| compound | symmetry | theory | volume per atom [Å³/atom] |
|---|---|---|---|
| EuZn2Si2 | I4/mmm | DFT-r2SCAN | 18 |